Computed values

When MgAg$_{8}$Ga$_{4}$ in #12 is calculated with r²SCAN, the density of states at the Fermi level is 0.27 per eV per atom.
When Hf$_{2}$TiNiCu$_{2}$Al$_{3}$ in #38 is calculated with r²SCAN, the ρλ along the worst axis is 52.5 ×10⁻¹⁶ Ω m².
When KTlBa$_{2}$Br$_{6}$ in #146 (in the KTlPb$_{2}$Br$_{6}$ lattice) is calculated with HSE, the computed minimum direct band gap is 5.034 eV.
We ran r²SCAN on the (1 0 1) surface of MgHfZrPd in #99 (terminated by half a plane of Hf over Pd) and found that its E$_{vac}$ − E$_{F}$ is 3.72 eV.
When Hf2CuGe in P4/mmm is calculated with GGA-PBEsol, the c$_{13}$ is 122.0 GPa, the c$_{33}$ is 183.9 GPa, the c$_{44}$ is 79.76 GPa, the Poisson's ratio (Hill) is 0.363, the polycrystalline longitudinal sound velocity is 3.991 km/s and the isotropic aggregate V$_{S}$ is 1.849 km/s.
When holes in Sn$_{4}$GeTe$_{4}$Se in #160 is calculated with HSE06 + SOC, the thermopower S with 1e+19 carriers/cm³ at 600 K is 171 μV/K and the thermopower S with 1e+20 carriers/cm³ at 600 K is 133 μV/K.
When Hf$_{2}$VFe$_{3}$ in #166 is calculated with r2SCAN + SOC, the anisotropy constant K is 4.84 MJ/m³, the magnetic anisotropy energy (MAE) is 0.67 meV per magnetic atom, the magnetocrystalline anisotropy field μ₀H_A is 24 T, the magnetic hardness parameter κ is 4.77, the theoretical maximum energy product is 53 kJ/m³ and the spin contribution to the magnetization is 0.52 T.
We ran r²SCAN on ZnIn8 in I4/mmm (remark: metallic, and in good metals electrons carry most of the heat) and found that its K/G is 7.06, its longitudinal wave velocity is 2.70 km/s, its speed of sound (transverse waves) is 0.93 km/s, its Debye velocity is 1.06 km/s, its characteristic Debye temperature Θ is 108 K and its minimum lattice thermal conductivity is 0.30 W/mK.
We ran HSE on the O 1s core level of beta-Li3TaO4 in C2/c and found that its binding energy E$_{B}$ (E$_{VBM}$ = 0) is 526.40 eV.
When TiMo$_{2}$GaC$_{2}$ in #194 is calculated with r²SCAN, the Ti-3d N(E$_{F}$) per eV per Ti atom is 0.24, the Mo-4d N(E$_{F}$) per eV per Mo atom is 1.01, the Ga-4s N(E$_{F}$) per eV per Ga atom is 0.007, the Ga-4p N(E$_{F}$) per eV per Ga atom is 0.12 and the C-2p N(E$_{F}$) per eV per C atom is 0.072.
We ran r2SCAN+U on VPO$_{4}$·2H$_{2}$O in #14 and found that its computed smallest valence-to-conduction band separation at the same k-point is 1.45 eV.
We ran r2SCAN+rVV10 on C3H5F6FeN4O3P in P-1 and found that its electron effective mass along b is 6.0 mₑ and its m$_{n}$* at 8° to the bc-plane normal is 14 mₑ.
We ran r2SCAN+rVV10 on Cs$_{5}$AgAs$_{2}$ in #166 and found that its closest Ag–As contact distance is 2.52 Å, its closest Cs–As contact distance is 3.65 Å, its closest Cs–Ag contact distance is 3.67 Å and its nearest-neighbour spacing d(Cs–Cs) is 3.85 Å.
We ran DFT-LDA on CaSnCl$_{4}$ in #12 and found that its lowest q = 0 optical phonon frequency ν$_{opt}$ (minus sign if imaginary) is 29.64 cm^-1.
We ran r²SCAN on BaYMn$_{2}$S$_{5}$ in #123 and found that its computed band gap is 0.00 eV.
We ran r²SCAN on the (10-17) surface of LuCu2Zn2P3 in R-3m and found that its surface energy per unit area is 0.75 J/m2.
When ErNiP in P63/mmc is calculated with r²SCAN, the a-axis resistivity at 300 K is 25 μΩ-cm and the c-axis resistivity at 300 K is 36 μΩ-cm.
We ran r²SCAN on a (100) film of LaIrSn$_{3}$ (≈10-Å-thick layer, indices in the ordered crystal's lattice basis) and found that its density of electronic states g(E) within roughly 0.2 eV on either side of the Fermi level is 0.432 states/eV per atom.
We ran r²SCAN on hexagonal diamond Si in P63/mmc and found that its m$_{e}$* (DOS) is 1.1 mₑ, its conduction-band effective DOS at 300 K is 2.7e+19 per cm³, its energy offset of the second conduction band from the first is 1.22 eV, its m$_{h}$ is 0.40 mₑ, its m$_{dh}$* is 0.64 mₑ and its N$_{v}$ at 300 K is 1.3e+19 per cm³. In the lab, Si (Fd-3m) shows a hole mass of 0.537 m_e.
When the (112) surface of CrFe2Rh in I4/mmm (ending in CrFe2Rh over CrFe2Rh) is calculated with r²SCAN, the atom-projected moment m of the Cr atoms closest to the surface is 3.47 Bohr magnetons, the atom-projected moment m of the Rh atoms closest to the surface is 0.53 Bohr magnetons and the atom-projected moment m of the Fe atoms closest to the surface is 3.13 Bohr magnetons.
When a tungsten disulfide/bismuth oxyiodide heterobilayer is calculated with r2SCAN+rVV10, the interlayer binding energy per unit area is 14.2 meV/Å², the interlayer distance is 3.59 Å and the interfacial dipole step ΔV is 0.0519 eV.
We ran revPBE0 on In2Al4P3As3 in P3m1 and found that its mean atomic volume is 23.6 Å³ per atom.
When the (0 0 1) surface of Ac$_{5}$OsS$_{4}$ in #87 is calculated with r²SCAN (remark: on (001), next to Ac and Os), the r2SCAN dissociative adsorption energy of N$_{2}$ (adjacent fragments) is -1.96 eV.
We ran AM05 on Ba$_{2}$SrTiSn$_{2}$O$_{9}$ in #164 and found that its hole effective mass (harmonic mean over directions) is 1.067 mₑ.